Calculated properties

We ran rev-vdW-DF2 on Sn2MoSe2Te4 [No. 156] and found that its unit cell volume (Z = 1) is 240.4 Å³ and its volume per atom is 26.71 Å³.
We ran PET-OMat-S (machine-learned potential) on Nb5MoMn4 intermetallic [No. 123] and found that its unit cell volume (Z = 1) is 150.3 Å³.
When Mg2Si [P-62m] is calculated with r2SCAN meta-GGA, the unit cell volume (Z = 3) is 175.1 Å³ and the volume per atom is 19.46 Å³.
When the nickel chromium titanium selenide NiCr2TiSe6 [No. 146] is calculated with DFT (PBEsol), the unit cell volume (hexagonal axes, Z = 3) is 551.1 Å³.
We ran MACE-MPA-0 (machine-learned potential) on the hafnium oxide HfO3 [No. 166] and found that its unit cell volume (hexagonal axes) is 208.4 Å³, its number of formula units Z is 3 and its volume per atom is 17.37 Å³.
When ZnScAlSeTe3 [No. 1] is calculated with MACE-MPA-0 (machine-learned potential), the unit cell volume is 223.4 Å³ and the number of formula units Z is 1.
We ran MACE-MPA-0 (machine-learned potential) on CuZn2Ge [P63/mmc] and found that its unit cell volume is 125.0 Å³, its number of atoms in the cell is 8 and its volume per atom is 15.63 Å³.
We ran r2SCAN+rVV10 on the copper niobium oxide CuNbO3 [No. 12] and found that its unit cell volume is 530.8 Å³ and its number of formula units Z is 8.